First-principles data

[r²SCAN+D3(BJ)] MgSnO₃ (space group P2₁/m), (001) in-plane biaxial strain of -3%: lowest zone-center optical phonon frequency (negative if imaginary) = 81.83 1/cm
[DFT (PBEsol)] AlSiO3 (space group P-31m): lowest zone-center optical phonon frequency (negative if imaginary) = 265.1 1/cm, direction-averaged optical dielectric constant = 3.154, mean phonon thermal conductivity κph at a temperature of 300 K = 54.58 W/m·K, κ_lat ⊥ c at room temperature = 61.44 W/m·K, c-axis lattice thermal conductivity at room temperature = 40.86 W/m·K, κl,avg (300 K, no isotope scattering) = 54.87 W/m·K
[DFT (PBEsol)] FeB-type HfSi (space group Pnma), applied [010]–[100] shear of +3.38%: lowest zone-center optical phonon frequency (negative if imaginary) = 108.0 1/cm
[DFT (PBEsol)] YCu2Al3 (space group P6/mmm), +4.5% shear strain between [0001] and [11-20]: lowest zone-center optical phonon frequency (negative if imaginary) = 120.3 1/cm
[r2SCAN meta-GGA] MgAl (space group P4/mmm): lowest zone-center optical phonon frequency (negative if imaginary) = 216.2 1/cm
[HSE06 hybrid DFT] ZrPtGa (space group P6₃/mmc), -0.75% strain applied along the [112̄0] axis: lowest zone-center optical phonon frequency (negative if imaginary) = 41.17 1/cm
[MACE-MPA-0 (machine-learned potential)] TaW₂Si₆ (space group C222): lowest zone-center optical phonon frequency (negative if imaginary) = 124.8 1/cm
[DFT (PBEsol)] Ta2CoNi3 (space group R-3m): lowest zone-center optical phonon frequency (negative if imaginary) = 28.01 1/cm
[HSE06 hybrid DFT] Ag2ZrP2 (space group P-3m1): lowest zone-center optical phonon frequency (negative if imaginary) = 72.96 1/cm
[EAM (force field)] Au₅Ag (space group P6̄2m), applied [0001]–[112̄0] shear of +0.75%: lowest zone-center optical phonon frequency (negative if imaginary) = 51.03 1/cm
[DFT (PBEsol)] Sb₂Te₂Se (space group Immm): lowest zone-center optical phonon frequency (negative if imaginary) = 30.30 1/cm, reflectivity at 589 nm = 68.88 %, extinction coefficient k at 589 nm = 5.017, refractive index at 193 nm = 1.462, extinction coefficient k at 193 nm = 1.538
[DFT (PBEsol)] Zn₂Ge₂Bi₃As (space group C2): lowest zone-center optical phonon frequency (negative if imaginary) = 31.90 1/cm